Simulation summary

We ran r2SCAN on Ag4In2Zn (C2/m) and found that its elastic stiffness C44 is 32.7 GPa, its elastic stiffness C55 is 34.1 GPa, its elastic stiffness C66 is 26.7 GPa, its elastic stiffness C15 is 8.2 GPa, its elastic stiffness C25 is 0.9 GPa and its elastic stiffness C35 is -5.5 GPa.

We ran r2SCAN on Ga2HfMgPd2 (P-3m1) and found that its elastic stiffness C11 is 215 GPa, its elastic stiffness C12 is 118 GPa, its elastic stiffness C13 is 49.4 GPa, its elastic stiffness C33 is 125 GPa, its elastic stiffness C44 is 31.9 GPa and its elastic stiffness C14 is -5.6 GPa.